Computed values

r2SCAN+rVV10 gives SrAg2Sn2Te4 in R-3m a net magnetic moment μ of 0.0 μ_B/atom. PBE gives H6Si5O7 in C2 a theoretical smallest direct gap of 6.39 eV. r2SCAN predicts that tetragonal La$_{2}$Pt$_{2}$Al in P4/mbm has a ρ of 9.70 g/cm³, a formation energy with respect to competing phases of 124 meV per atom, an E$_{coh}$ of 5.62 eV/atom and a density of states at the Fermi energy of 0.68 per eV per atom. r2SCAN+D4 predicts that 4H-silver(I) iodide has a formation energy per atom of -0.3 eV/atom. Measurements on AgI (phase not stated) find a formation enthalpy of -61.84 kJ/mol (298 K). PBE predicts that orthorhombic Na$_{3}$AlAs$_{2}$ in Ibam has a theoretical smallest direct gap of 0.96 eV. phonons alone in PBEsol, at 300 K gives tetragonal Ti$_{2}$ReB$_{2}$ in P4/mbm an electron mean free path at 300 K of 20.5 nm. PBE gives tetragonal ordered Hf$_{0.5}$Zr$_{0.5}$SiO$_{4}$ in I$\bar{4}$m2 (remark: doubtful: it includes the strain energy of another functional's geometry) a mixing enthalpy with respect to I41/amd HfSiO$_{4}$ and I41/amd ZrSiO$_{4}$ of 0.293 meV per atom. r2SCAN gives hexagonal La$_{2}$PdAs$_{2}$ in P6$_{3}$/mmc a ρ of 6.98 g/cm³, a formation energy with respect to competing phases of 1 meV per atom, an E$_{coh}$ of 5.11 eV/atom and a density of states at the Fermi energy of 0.12 per eV per atom. PBE gives the (211) surface of B2 YIr an E$_{vac}$ − E$_{F}$ of 3.2 eV. r2SCAN gives rhombohedral NbVCN in R3m a bulk modulus K of 300 GPa. a calculation of effective masses (r2SCAN on HSE06's structure, without spin-orbit coupling) gives Tl2Ca2O3 in R-3m (remark: or more) a heaviest principal electron mass of 50 m_e. r2SCAN predicts that Li2RuF6 in P42/mnm has a ρ of 3.93 g/cm³, a formation energy with respect to competing phases of -59 meV per atom and an E$_{coh}$ of 4.21 eV/atom. r2SCAN gives cubic SrNi$_{5}$ in F$\bar{4}$3m a net magnetic moment μ of 0.6 μ_B/atom. LDA predicts that cubic TcRhSi$_{2}$ in Fm$\bar{3}$m has an absorption length at 30.4 nm (TDDFT) of 16.8 nm, an absorption length at 58.4 nm (TDDFT) of 7.8 nm, a TDDFT reflectance at 30.4 nm of 0.94 % and a TDDFT reflectance at 58.4 nm of 30.0 %. r2SCAN gives Si: the Si(001) surface with 3 N and 2 O added, structure 52b744 an energy relative to the starting structure of -5.78 eV. r2SCAN predicts that orthorhombic Rb$_{2}$Pt$_{3}$S$_{4}$ in Fmmm has a ρ of 6.42 g/cm³, a formation energy with respect to competing phases of -2 meV per atom and an E$_{coh}$ of 4.23 eV/atom.